{"formula": "orthorhombic Mn₁₂F₂₃", "sg": "Pmm2", "xc": "r2SCAN+U+rVV10", "bipolar splitting [eV]": 0.00}
{"formula": "tetragonal Co₃Fe₉O₁₆", "sg": "P4̄m2", "xc": "r2SCAN+U", "bipolar splitting [eV]": 1.41}